Formula, Space group, Functional, Shear modulus [GPa], Young's modulus [GPa], Poisson ratio, Density [g/cm³], Hydrostatic bulk modulus [GPa], Universal anisotropy index
V2RuB2, Cmmm, r2SCAN, 211, 511, 0.21, 7.52, 292, 0.11